Simulation summary

Formula; Space group; Functional; Valence-band spin splitting Δ_v [meV]; Spin-splitting coefficient α_VB [eV Å]; Conduction band spin-splitting energy [meV]; Conduction-band spin-splitting constant α [eV Å]
LiBaAlAs2; C2/m; r2SCAN + spin-orbit coupling; 0.00; 0.00; 0.00; 0.00